{"compound": "BaSrGe", "space_group": "Pnma", "method": "HSE06 + SOC", "undoped electrical conductivity over relaxation time along the a axis at 300 K [×10¹⁸ per Ω m s]": 0.00050, "undoped electrical conductivity over relaxation time along the a axis at 600 K [×10¹⁸ per Ω m s]": 0.045, "undoped electrical conductivity over relaxation time along the a axis at 900 K [×10¹⁸ per Ω m s]": 0.27, "σ_bb/τ at zero doping and T = 300 K [×10¹⁸ per Ω m s]": 0.0028, "σ_bb/τ at zero doping and T = 600 K [×10¹⁸ per Ω m s]": 0.22, "σ_bb/τ at zero doping and T = 900 K [×10¹⁸ per Ω m s]": 1.1}
{"compound": "zinc-blende ZnS", "space_group": "F4̄3m", "experimental value": "formation enthalpy = -203 kJ/mol (β)", "method": "r2SCAN+rVV10", "heat of formation [eV per atom]": -1.0}
{"compound": "ZrSiC₂", "space_group": "P3m1", "system": "external pressure of 5 GPa", "method": "PBEsol", "lowest q = 0 optical phonon frequency ν_opt (minus sign if imaginary) [cm^-1]": 163.7, "isotropic average of the lattice thermal conductivity tensor at 300 K [W/mK]": 37.13, "phonon thermal conductivity perpendicular to the c-axis at 300 K [W/mK]": 46.00, "lattice thermal conductivity in the c direction at 300 K [W/mK]": 19.39, "directionally averaged lattice thermal conductivity at 300 K without isotope scattering [W/mK]": 39.11}
{"compound": "Y₃PdCu₂", "space_group": "P4/mmm", "method": "r2SCAN", "width of the hyperbolic frequency range [eV]": 0.00, "average imaginary part of the interband relative permittivity (800–2500 nm)": 27}
{"compound": "HfV₃Ga₂N₂", "space_group": "P3m1", "method": "r2SCAN", "worst-axis ρ_0λ [×10⁻¹⁶ Ω m²]": 57.3}
{"compound": "Pd₆ScO₈", "space_group": "Fm3̄m", "method": "r2SCAN", "temperature coefficient of resistivity at 300 K [% per K]": 0.38, "77 K resistivity [μΩ·cm]": 12, "300 K resistivity of a 8 nm line along the most conductive of the three axes [μΩ·cm]": 120, "current-weighted carrier mean free path ℓ (300 K) [nm]": 5.4, "Drude relaxation time at 300 K [fs]": 30, "κ_el at 300 K from the Wiedemann–Franz relation [W/mK]": 10}
{"compound": "GeSbTe₃", "space_group": "P2₁/m", "method": "rVV10", "cell volume per atom [Å^3/atom]": 32}
{"compound": "Sr5Ca2Sn3N2", "space_group": "Cmmm", "method": "r2SCAN", "heat of formation [eV per atom]": -0.8}
{"compound": "BCN glass (atomic ratio B:C:N = 35:56:9, 2.720 g/cc)", "method": "r2SCAN+rVV10", "remark": "a learned potential made the glass", "300 K min. thermal conductivity (Cahill-Pohl) [W/mK]": 1.9, "high-temperature k_min from the Cahill model [W/mK]": 4.3, "longitudinal acoustic velocity [km/s]": 13.2, "transverse sound velocity [km/s]": 7.76}
{"compound": "Ca5Au4", "space_group": "P21/c", "method": "r2SCAN", "ħω_p (intraband, unscreened) [eV]": 2.88, "unscreened plasma energy (minimum over polarisation directions) [eV]": 2.60, "−Re(ε)/Im(ε) at a wavelength of 633 nm": 1.1, "α_s (opaque sample) [%]": 32, "visible light transmission (VLT) through a 10 nm film [%]": 46, "average imaginary part of the interband relative permittivity (800–2500 nm)": 38}
{"compound": "TiPt7Ge2", "space_group": "I4/mmm", "method": "r2SCAN", "bulk modulus B_0 [GPa]": 215}
{"compound": "In₃Se₂S₂", "space_group": "C2/m", "method": "r2SCAN+rVV10", "worst-axis ρ_0λ [×10⁻¹⁶ Ω m²]": 248}
{"compound": "Pd₈ZnSi₂", "space_group": "C2/m", "method": "r2SCAN", "palladium 4d density of states at the Fermi energy per eV per palladium atom": 0.26, "zinc 3d density of states at the Fermi energy per eV per zinc atom": 0.008, "silicon 3p density of states at the Fermi energy per eV per silicon atom": 0.38}
{"compound": "Mo₀.₇₅W₀.₂₅Se₂/GaS bilayer", "method": "r2SCAN+rVV10 with HSE06 band edges", "remark": "this method failed a lab check: barrier for holes", "valence band step from the top layer to the bottom layer [eV]": -1.29}
{"compound": "NaCaLaH6", "space_group": "P3", "method": "PBEsol", "remark": "without LO-TO splitting", "highest optical phonon frequency at Γ [cm^-1]": 1117}
{"compound": "MgCu₈", "space_group": "I4/mmm", "method": "r2SCAN", "Mg-site V_zz [×10²¹ V/m²]": -0.24, "η_Q(Mg)": 0.00, "Mg NQCC (absolute value) [MHz]": 1.15, "highest NQR transition frequency for Mg [MHz]": 0.345}